DFT results

- TiTa2NiSi4 (Pm): PBEsol+DMFT coefficient of the T-linear term in the electronic heat capacity 5.960 mJ/(mol K²)
- MgYPdRh (F-43m): DFT-r2SCAN lowest zone-centre optic mode frequency (negative when imaginary) 113.7 cm-1, orientation-averaged linear thermal expansion coefficient α_L(300 K) 12.79 ×10⁻⁶ K⁻¹, mean Gruneisen parameter ⟨γ⟩ (300 K) 1.878, C_p(300 K) 98.28 J/(mol K), 298.15 K entropy 146.96 J/(mol K)